First-principles data

C₄H₆N₈S₂ (P2₁/c, #14), N vacancy, site 4e at 0.07 0.72 0.49
functional: r2SCAN+rVV10 with HSE06 band edges
remark: further charges may be stable
reorganization energy for hole capture by the q = -1 defect: 0.98 eV
⟨ħω⟩ (h⁺ capture, initial q = -1): 67 meV
photoluminescence linewidth at room temperature for recombination of a valence-band hole with the defect in charge state -1: 0.65 eV

CuZn2AlS4 (I-42m), Al vacancy
functional: r2SCAN with HSE06 band edges
reorganization energy for electron capture by the q = -1 defect: 0.13 eV
PL band width W(300 K) for electron capture by the -1 state: 0.19 eV